CaZnO2 (P4/mmm); DFT (PBEsol); Debye temperature from elastic constants: 588.4 K
InGaAl4As4P2 (Cm); MACE-MPA-0+D3(BJ) (machine-learned potential); Debye temperature from elastic constants: 352.4 K